First-principles data

rhombohedral PtN2O2 (R-3m) (+1.5% isotropic strain within the (0001) plane) was studied in rev-vdW-DF2, where its softest optical mode frequency at q = 0 (negative if unstable) equals 56.92 cm⁻¹.
monoclinic KAgO2 (C2/c) (+1.5% isotropic strain within the (001) plane) was studied in r2SCAN, where its softest optical mode frequency at q = 0 (negative if unstable) equals 95.15 cm⁻¹, its direction-averaged optical dielectric constant equals 3.703 and its long-wavelength index of refraction (isotropic average) equals 1.924.
Within PBEsol, hexagonal NiZn2Al6 (P-62m) is found to have a softest optical mode frequency at q = 0 (negative if unstable) of 86.04 cm⁻¹.
hexagonal NaAgTe (P63/mmc) was studied in SevenNet-0 (machine-learned potential), where its softest optical mode frequency at q = 0 (negative if unstable) equals 25.97 cm⁻¹.
Within LDA, orthorhombic tin dioxide (Ibam) (at 6 GPa) is found to have a softest optical mode frequency at q = 0 (negative if unstable) of 90.86 cm⁻¹.
Within PBEsol, tetragonal Y2SiMoO8 (I-4) is found to have a softest optical mode frequency at q = 0 (negative if unstable) of 85.67 cm⁻¹, a direction-averaged optical dielectric constant of 4.759, a long-wavelength index of refraction (isotropic average) of 2.182 and an optical birefringence (extraordinary minus ordinary) of -0.096.
Within HSE06, cubic Ni2SnO4 (Fd-3m) (in the Ni2GeO4 lattice) is found to have a softest optical mode frequency at q = 0 (negative if unstable) of 138.8 cm⁻¹.
orthorhombic nickel digermanide (Pnnm) was studied in r2SCAN, where its softest optical mode frequency at q = 0 (negative if unstable) equals 65.96 cm⁻¹.